## Co(SO$_4$)F in No. 2, gap: G0W0, wavelength: 365, period: 100, width: 30, height: 150
r²SCAN+rVV10 with the gap of VASP's G0W0@r²SCAN, with independent particles results
film n at 365 nm: 1.69
thin-film extinction coefficient (k) at λ = 365 nm: 0.94

## Li$_2$Ti$_4$O$_9$ in No. 165, gap: G0W0, wavelength: 365, pitch: 164, height: 292
r²SCAN with the gap of G0W0@r²SCAN, with independent particles results
film n at 365 nm: 2.37
thin-film extinction coefficient (k) at λ = 365 nm: 0.00

## Re$_2$N in No. 194, gap: HSE06, wavelength: 365, period: 100, width: 30, height: 150
PBEsol, with independent particles results
film n at 365 nm: 3.93
thin-film extinction coefficient (k) at λ = 365 nm: 2.55